Calculated properties

## LiSrTiF6 (space group Cc, monoclinic)
r2SCAN+U results
Li-site V_zz: -0.047 ×10²¹ V/m²
Li quadrupolar asymmetry parameter η_Q: 0.49
magnitude of e²qQ/h at the Li site: 0.045 MHz
maximum lithium nuclear quadrupole resonance (NQR) frequency: 0.024 MHz
Sr-site V_zz: -3.28 ×10²¹ V/m²
Sr quadrupolar asymmetry parameter η_Q: 0.25